[r²SCAN] Nb3W4Mo [P4/mmm]: cell parameter a = 3.207 angstrom, unit-cell edge length c = 12.89 angstrom, mass per unit volume = 13.91 g/cm3, mean NN distance = 2.771 angstrom
[r²SCAN+rVV10] Ba3Zn2Sb4 [#12]: shear modulus G = 21.9 GPa, tensile modulus = 55.1 GPa, transverse contraction ratio = 0.26, mass per unit volume = 5.75 g/cm3, bulk modulus = 37.3 GPa, A^U = 0.51
[r²SCAN+rVV10] C10H22Cl6Ga2Se2 [P-1]: energy spacing of the two uppermost valence bands = 0.01 eV
[PBE0] α-quartz silica [#154], Zr–C defect pair (Zr_Si–C_O) (remark: C_O–Zr_Si(-1) has rearranged away from the named sites; C_O–Zr_Si(-2) has rearranged away from the named sites): ε(1-/2-) − Ev = 5.34 eV
[r²SCAN+rVV10] hexagonal Cr2AlC(0001)/hexagonal LaZn5(0001) interface, fit 2: work per unit area to separate the interface into two free surfaces = 4.26 J/m2, minimum atom–atom distance between film and substrate = 2.59 angstrom, contact potential difference Φ(Cr2AlC) − Φ(LaZn5) = 0.139 eV
[r²SCAN] a-Hf0.7Sc0.3O1.35N0.34/GaN gate stack (remark: a learned potential made the glass): density of the insulating layer = 7.73 g/cm3, optical dielectric constant of the insulator = 4.65
[r²SCAN] Sc2Ru5B4 [#55]: Vzz at the Sc nucleus = -2.71 ×10²¹ V/m², Sc quadrupolar asymmetry parameter ηQ = 0.44, absolute value of eQV_zz/h at the scandium nucleus = 14.4 MHz, highest-frequency Sc NQR line = 3.02 MHz
[r²SCAN+U] Ba2CaNi3F12 [#166]: number of 5p electrons per barium atom in filled states = 5.9, barium 5p band centre (filled states only, valence band top at zero) = -10.48 eV, number of 3d electrons per nickel atom in filled states = 8.1, nickel 3d band centre (filled states only, valence band top at zero) = -1.73 eV, number of 2p electrons per fluorine atom in filled states = 5.8, fluorine 2p band centre (filled states only, valence band top at zero) = -3.08 eV
[r²SCAN] SmRh3Si2 [#191]: reflectance trough wavelength = 440 nm, reflectance at the dip minimum = 39 %
[r²SCAN] MgCuGa5 [#123]: minimum copper–gallium bond distance d_min = 2.53 angstrom, shortest Ga–Ga bond length = 2.77 angstrom, minimum magnesium–gallium bond distance d_min = 2.88 angstrom
[r²SCAN] Ag2CuPtO4 [#10]: C11 = 232 GPa, C12 = 88.0 GPa, C13 = 132 GPa, C22 = 258 GPa, C23 = 91.8 GPa, C33 = 171 GPa
[r²SCAN] La3CoZn [C2/m]: number of 5d electrons per lanthanum atom in filled states = 2.5, EF-referenced center of mass of the occupied La 5d partial DOS = -1.50 eV, number of 4f electrons per lanthanum atom in filled states = 0.2, EF-referenced center of mass of the occupied La 4f partial DOS = -1.18 eV, number of 3d electrons per cobalt atom in filled states = 7.9, EF-referenced center of mass of the occupied Co 3d partial DOS = -1.71 eV
[r²SCAN with HSE06 band edges] V3Rh on an InP(110) substrate (remark: this method failed its lab check): Ec − EF at the interface = 0.24 eV, EF − Ev at the interface = 1.09 eV
[r²SCAN] MgCuZn11 [C2/m]: density of states at the Fermi level = 0.33 per eV per atom
[r²SCAN+rVV10] MgMoPoO6 [#18]: ΔE_hull = 36 meV per atom, atomisation energy per atom = 5.08 eV atom⁻¹, mass per unit volume = 6.01 g/cm3, E_form (SOC) = -1.971 eV atom⁻¹
[PBEsol+DMFT] HfZrV2Se8 [#10], P = 1 GPa: maximum long-time d-shell magnetic moment in the paramagnetic phase = 0.964 μB, largest instantaneous d-electron local moment = 2.006 μB, quasiparticle mass enhancement 1/Z = 1.869
[r²SCAN] Pd2Pt3Cu [#15]: absolute value of eQV_zz/h at the copper nucleus = 2.76 MHz, highest-frequency Cu NQR line = 1.55 MHz
[r²SCAN] FeRh5Al6 [#71]: bulk modulus = 200 GPa
[r²SCAN] Ti3Pd4Sb4 [#121]: number of 3d electrons per titanium atom in filled states = 2.8, titanium 3d band centre (filled states only, valence band top at zero) = -1.79 eV, number of 4d electrons per palladium atom in filled states = 9.2, palladium 4d band centre (filled states only, valence band top at zero) = -3.93 eV, number of 5s electrons per antimony atom in filled states = 1.6, antimony 5s band centre (filled states only, valence band top at zero) = -9.64 eV
[HSE] SiSe2 [P21/c], Se vacancy, site 4e at 0.49 0.19 0.73: ε(2+/0) − Ev = 0.22 eV, Ec − ε(2+/0) = 3.02 eV, ε(0/1-) − Ev = 2.82 eV, Ec − ε(0/1-) = 0.42 eV, ε(1-/2-) − Ev = 3.10 eV, Ec − ε(1-/2-) = 0.15 eV
[HSE] Ag2Al2S2TeSe [#1], ordered P1 structure with 67% unlike-atom pairs: cell parameter a = 5.922 angstrom, lattice constant b = 6.048 angstrom, unit-cell edge length c = 6.766 angstrom, mass per unit volume = 4.606 g/cm3, mean NN distance = 2.401 angstrom
[DFT-LDA] tin telluride (SnTe) [#194]: energy difference ΔE vs. the rock salt (B1) structure = 193.0 meV per atom
[r²SCAN] BaAg4Zn2 [#139]: imaginary part of the dielectric constant due to interband transitions at 3 eV = 7.6, imaginary part of the dielectric constant due to interband transitions at 5 eV = 4.3
[r²SCAN] Ta4C3N [#221], (100)-oriented surface, terminated by Ta2C2 over Ta2CN and, on the other side, terminated by Ta2CN over Ta2C2: surface energy γ̄ (mean of top and bottom surfaces) = 1.57 J/m2, mean tensile surface stress averaged over in-plane directions = 4.4 N/m
[r²SCAN with HSE06 band edges] Na6MgS4 [#186], Mg self-interstitial (remark: further charges may be stable): ε(2+/0) − Ev = 3.32 eV, Ec − ε(2+/0) = 0.24 eV
[HSE06 with spin–orbit coupling] BiAl2S4 [#126], holes: thermoelectric power at 900 K and a carrier density of 1e+18 cm⁻³ = 740 μV K⁻¹, thermoelectric power at 900 K and a carrier density of 1e+19 cm⁻³ = 542 μV K⁻¹, thermoelectric power at 900 K and a carrier density of 1e+20 cm⁻³ = 344 μV K⁻¹, thermoelectric power at 900 K and a carrier density of 1e+21 cm⁻³ = 151 μV K⁻¹
[HSE06 with spin–orbit coupling] C10H14B2CdCl4N2O4 [#2], holes: thermoelectric power at 600 K and a carrier density of 1e+18 cm⁻³ = 750 μV K⁻¹, thermoelectric power at 600 K and a carrier density of 1e+19 cm⁻³ = 551 μV K⁻¹, thermoelectric power at 600 K and a carrier density of 1e+20 cm⁻³ = 352 μV K⁻¹, thermoelectric power at 600 K and a carrier density of 1e+21 cm⁻³ = 148 μV K⁻¹
[r²SCAN] Tb3CuSnSe7 [#173]: compression modulus = 55 GPa
[r²SCAN+rVV10] Rb2OsCl4F2 [I4/mmm]: mean Rb Bader volume = 26.6 Å³, mean Os Bader volume = 13.0 Å³, mean Cl Bader volume = 29.5 Å³, mean F Bader volume = 17.3 Å³
[r²SCAN] Mg3RhPt2 [#164]: reflectance at 450 nm = 57 %, reflectance at 550 nm = 65 %, reflectance at 633 nm = 67 %, reflectance at 650 nm = 67 %
[r²SCAN+rVV10] CsSrBiBr6 [P312]: ΔE_hull = 56 meV per atom, atomisation energy per atom = 3.19 eV atom⁻¹, mass per unit volume = 3.95 g/cm3, E_form (SOC) = -1.567 eV atom⁻¹
[r²SCAN] Ba2AsI [R-3m]: shear modulus G = 15 GPa, tensile modulus = 37 GPa